Simulation summary

optB88-vdW gives AuPt2Y2Ca (space group I4mm) (remark: doubtful: it includes the strain energy of another functional's geometry) a ΔH_mix relative to CaY2Au3 (P4/mmm) and CaY2Pt3 (P4/mmm) of 4.266 meV per atom.